With DFT (r2SCAN), we obtain for ScMo₅ (C2/m) an unscreened intraband plasma energy of 5.67 eV, a minimum unscreened plasma energy over polarizations of 4.56 eV, a ħω of the lowest plasmon of 11.01 eV, a plasmonic quality factor −ε1/ε2 at 633 nm of 0.06, a total solar absorptance of an opaque surface of 35 % and a visible light transmittance of a 10 nm film of 14 %.
Calculations on Ca₂HfNbAs₄ (P2/m) with DFT (r2SCAN) yield an unscreened intraband plasma energy of 3.25 eV, a minimum unscreened plasma energy over polarizations of 2.07 eV, a ħω of the lowest plasmon of 17.26 eV, a total solar absorptance of an opaque surface of 59 %, a visible light transmittance of a 10 nm film of 44 % and a spectral extent of optical hyperbolicity of 0.00 eV.
Calculations on BaLaPd₂In₄ (Amm2) with DFT (r2SCAN) yield an unscreened intraband plasma energy of 3.35 eV, a minimum unscreened plasma energy over polarizations of 3.15 eV, a ħω of the lowest plasmon of 11.60 eV, a total solar absorptance of an opaque surface of 42 %, a visible light transmittance of a 10 nm film of 23 % and a spectral extent of optical hyperbolicity of 0.00 eV.
With DFT (r2SCAN), we obtain for BaGa2Sn (Pnma) an unscreened intraband plasma energy of 2.32 eV, a minimum unscreened plasma energy over polarizations of 1.64 eV, a ħω of the lowest plasmon of 11.31 eV, a plasmonic quality factor −ε1/ε2 at 633 nm of 0.06, a total solar absorptance of an opaque surface of 41 % and a visible light transmittance of a 10 nm film of 22 %.
With DFT (r2SCAN), we obtain for CePtSi2 (Cmcm) an unscreened intraband plasma energy of 2.71 eV, a minimum unscreened plasma energy over polarizations of 1.86 eV, a ħω of the lowest plasmon of 16.36 eV, a total solar absorptance of an opaque surface of 45 %, a visible light transmittance of a 10 nm film of 27 % and a spectral extent of optical hyperbolicity of 0.00 eV.
Calculations on Ag₂Nb₃AsS₆ (Amm2) with DFT (r2SCAN) yield an unscreened intraband plasma energy of 2.31 eV, a minimum unscreened plasma energy over polarizations of 1.49 eV, a ħω of the lowest plasmon of 20.29 eV, a total solar absorptance of an opaque surface of 64 %, a visible light transmittance of a 10 nm film of 38 % and a spectral extent of optical hyperbolicity of 0.00 eV.
With DFT (r2SCAN), we obtain for Hf₂Pd₅Pt₅ (C2/m) an unscreened intraband plasma energy of 3.42 eV, a minimum unscreened plasma energy over polarizations of 3.17 eV, a ħω of the lowest plasmon of 23.08 eV, a plasmonic quality factor −ε1/ε2 at 633 nm of 0.01, a total solar absorptance of an opaque surface of 39 % and a visible light transmittance of a 10 nm film of 18 %.
Calculations on CaCoSi₃ (Cmmm) with DFT (r2SCAN) yield an unscreened intraband plasma energy of 4.14 eV, a minimum unscreened plasma energy over polarizations of 3.18 eV, a ħω of the lowest plasmon of 16.75 eV, a total solar absorptance of an opaque surface of 49 %, a visible light transmittance of a 10 nm film of 41 % and a spectral extent of optical hyperbolicity of 0.00 eV.